Simulation summary

compound, symmetry, case, lab value, functional, remark, magnetic moment [μ_B/atom]
orthorhombic AgMg2InSe4, "Pmn2_1, #31", -, -, HSE06, -, 0.00
Sc5MnRh6, Immm, -, -, r2SCAN, -, 0.38
U2N2Te, I4/mmm, "(101) surface, 7.3 Å film", -, r2SCAN, -, 0.80
tetragonal BFO, "P4mm, #99", "+2.4% uniaxial strain along [110], other dimensions held", "BiFeO3 (perovskite): saturation moment per atom = 0.01 μB (in a saturating field, 5 K, weak ferromagnetism of canted antiferromagnet, epitaxial film, SQUID magnetometry)", PBEsol+U, -, 0.00
ScFe2Pd9, P4/mmm, -, -, r2SCAN, -, 0.73
Mn2Co2Ir2AlSi, P-4m2, -, -, r2SCAN, -, 1.13
Y2FeCrO6, P21/c, -, -, r2SCAN+U, -, 0.20
cubic Laves phase TaCo2, -, -, -, BEEF-vdW, -, 0.25
orthorhombic NiCo3Ru, "Cmcm, #63", -, -, r2SCAN, -, 1.37
orthorhombic KSr2RuO5(010) surface, "Immm, #71", 9.1 Å film, -, PBEsol, not the ground state, 0.16
monoclinic HfZnSi2, "P2/m, #10", -, -, r2SCAN, -, 0.00
rhombohedral BaCoSi2, "R-3m, #166", -, -, r2SCAN, -, 0.00
trigonal SrRhNpO6, "P-31c, #163", -, -, r2SCAN, -, 0.00
orthorhombic Ti2NbGeC, "Cmcm, #63", -, -, PBEsol, -, 0.00
BaGe3, P63/mmc, -, -, r2SCAN+rVV10, -, 0.00
Rb4IrO4, C2/m, "(010) surface, 9.7 Å film", -, LDA, -, 0.31
monoclinic CoAu2Mo2Te5, "P2_1/m, #11", -, -, r2SCAN+rVV10, -, 0.10
Fr2Cr3Se6, C2/m, -, -, r2SCAN+rVV10, -, 0.74
rutile VO2, P42/mnm, -3% uniaxial strain along [110], -, PBEsol, -, 0.33
tetragonal Li3Pd3Be2, "P4mm, #99", -, -, r2SCAN, -, 0.00
Li4Mn3O8, C2/m, -, -, r2SCAN+U, the magnetic order is undecided, 0.60
tetragonal SrIr2Sb2, "P4/nmm, #129", -, -, r2SCAN, the magnetic order is undecided, 0.05
orthorhombic MnRhAsO, "Pmmn, #59", spins up-up-down-down, -, WC, -, 0.00
Cu2SF, Imma, -, -, r2SCAN, -, 0.00